At the DFT-HSE06 level, Sr on Hf's site next to W on Hf's site in HfZrO4 in Pc (an ordered alloy) shows a binding energy (positive if they attract) (Sr_Hf(-2) + W_Hf(+2) → Sr_Hf–W_Hf(0)) of 0.89 eV, a binding energy (positive if they attract) (Sr_Hf(-2) + W_Hf(+1) → Sr_Hf–W_Hf(-1)) of 0.52 eV, a binding energy (positive if they attract) (Sr_Hf(-2) + W_Hf(0) → Sr_Hf–W_Hf(-2)) of 0.05 eV and a binding energy (positive if they attract) (Sr_Hf(-2) + W_Hf(-1) → Sr_Hf–W_Hf(-3)) of -0.14 eV.